According to r²SCAN, MnPdCuAu (#119) has a V_zz at the Mn nucleus of -1.38 ×10²¹ V/m², a manganese electric field gradient (EFG) asymmetry parameter of 0.00, an absolute value of the nuclear quadrupole coupling constant of manganese of 11.0 MHz, a highest pure quadrupole resonance frequency of manganese of 3.30 MHz, a V_zz at the Pd nucleus of 3.91 ×10²¹ V/m² and a palladium electric field gradient (EFG) asymmetry parameter of 0.00.
According to r²SCAN, TiNbWZn (P4mm) has a Fermi-level density of states g(E_F) in the presence of SOC of 0.86 per eV per atom and an atomization energy per atom with SOC of 5.10 eV/atom.
According to HSE06, Fe12O13 (#1) has a magnitude of the largest Fe magnetic moment within atomic spheres of 3.97 μ_B.
According to r²SCAN with HSE06 band edges, a missing Se atom in YSc3Se6 (#11) (2e site (0.45, 0.25, 0.11)) (remark: further charges may be stable) has a (2+/1+) CTL above the VBM of 1.06 eV, a (2+/1+) CTL below the CBM of 0.11 eV, a (1+/0) CTL above the VBM of 1.14 eV and a (1+/0) CTL below the CBM of 0.03 eV.
At the PET-OMat-S (machine-learned potential) level, YTi2Mn3 (#123) shows a single-crystal elastic constant C44 of 36.28 GPa, a Poisson's ratio from the Hill-averaged bulk and shear moduli of 0.283, a longitudinal wave velocity of the polycrystalline aggregate of 4.599 km s⁻¹, a transverse sound velocity v_t of the polycrystalline aggregate of 2.529 km s⁻¹ and a θ_D from the mean sound velocity of 334.1 K.
According to PET-MAD-S 1.6 (machine-learned potential), Ga2At3 (#141) (ε_biax = -0.75% in the (110) plane) has a lowest q = 0 optical phonon frequency ν_opt (minus sign if imaginary) of -37.55 cm-1.
According to r²SCAN, ZrTiGeSi3 (#20) has a unit-cell parameter a of 5.006 Å, a unit-cell parameter b of 8.560 Å and a c of 8.831 Å.
According to HISS, Be-site Te in zinc-blende beryllium sulphide (sublattice concentration 1/27) has a calculated largest energy gap near the Fermi level of 1.913 eV and a calculated HOMO-LUMO gap of 1.913 eV. Experiment gives undoped BeS (F-43m) a band gap of 5.5 eV.
At the r²SCAN with HSE06 band edges level, Ga on Ge's site in GeNb2O6 (Cc) (in the growth that favours it most) shows a formation energy at the VBM for charge state +1 of -0.09 eV, a formation energy at the VBM for charge state 0 of 1.48 eV and a formation energy at the VBM for charge state -1 of 3.27 eV.
At the r²SCAN level, HfZn2Ge (#123) shows a worst-axis resistivity scaling figure of merit ρ_0 × λ of 12.4 ×10⁻¹⁶ Ω m².
According to SOGGA, NiAs-type IrSn (ε_biax = +1% in the (11-20) plane) (remark: without LO-TO splitting) has a highest phonon wavenumber at q = 0 (without LO–TO splitting) of 180 cm-1.
At the HSE06 + SOC level, hole carriers in C4H6ClLiN2 (#29) shows an absolute Seebeck coefficient S(T = 600 K) at doping level N = 1e+18 cm⁻³ of 740 uV/K, an absolute Seebeck coefficient S(T = 600 K) at doping level N = 1e+19 cm⁻³ of 542 uV/K, an absolute Seebeck coefficient S(T = 600 K) at doping level N = 1e+20 cm⁻³ of 342 uV/K and an absolute Seebeck coefficient S(T = 600 K) at doping level N = 1e+21 cm⁻³ of 133 uV/K.
At the HSE06 level, C16H28Mg3N2O24 (#2) shows a calculated E_gap of 4.48 eV.
According to r²SCAN, SrZn3In9 (#12) has a nearest-neighbour bond length d(Zn–In) of 2.79 Å, a first-neighbor distance r(Zn–Zn) of 2.79 Å and a nearest-neighbour bond length d(Sr–In) of 3.64 Å.
According to r²SCAN+U, HfTi5O6 (#174) has a total magnetic moment per atom of 0.01 μ_B/atom.
At the r²SCAN level, HfTiSnC (#164) shows a rigidity modulus of 89.5 GPa, an E of 222 GPa, a Poisson ratio of 0.24, a crystal density of 9.19 g/cm³, a hydrostatic bulk modulus of 141 GPa and a universal anisotropy factor A_U of 0.24.